DFT results

orthorhombic Na6K3As2P (Immm) (+3% (010) biaxial strain) was studied in HSE, where its lowest zone-center optical phonon frequency (negative if imaginary) equals 33.42 1/cm.
Within r²SCAN, LaIrZnGe2 (I-4m2) is found to have a D(EF) of 0.47 per eV per atom.
tetragonal MoCs2BrCl5 (I4mm) was studied in r2SCAN+U+rVV10, where its energy offset ΔE to the next same-spin valence band equals 0.00 eV.
orthorhombic Au2Cs4PAs (Amm2) was studied in optB88-vdW, where its V/N equals 37 Å3/atom.